DFT results

Calculations on tetragonal Ga2 Ta1 (I4_1/amd) with r²SCAN yield an average interband ε₂ between 800 and 2500 nm of 30. Calculations on Co on Al's site in BaAl4O7 (Pmn21) (site 4b at 0.25 0.18 0.47, in the growth that favours it most) with r²SCAN with HSE06 band edges yield an E_form at the VBM (q = -1) of 4.12 eV, an E_form at the VBM (q = -2) of 9.84 eV and an E_form at the VBM (q = -3) of 16.55 eV. With r²SCAN, we obtain for the (110) facet of cubic Hf1 Sn1 (P2_13) (outermost layer Sn, subsurface Hf1 Sn1) a specific surface energy of 1.17 J/m^2. Calculations on monoclinic S5 Se1 V3 (Cm) with r²SCAN+rVV10 yield a lowest optical phonon frequency at Γ (imaginary shown as negative) of 83.12 cm-1.